Formula, Symmetry, Functional, Bulk modulus [GPa]
MnNi6Al, Fm-3m, DFT-r2SCAN, 192
Ta6Nb5Rh, Immm, DFT-r2SCAN, 199
TaGeSb, P4/nmm, DFT-r2SCAN, 137
La5MgIr3O16, P-1, DFT-r2SCAN, 152